Formula  Symmetry  System  Theory  Mask's difference in best focus between two pitches [nm]  Contrast of the mask's dense lines [%]
Hf$_{2}$TiPt$_{2}$AuZn$_{3}$  Cmcm, orthorhombic  gap: HSE06  Meep, on PBEsol  7.4  94.0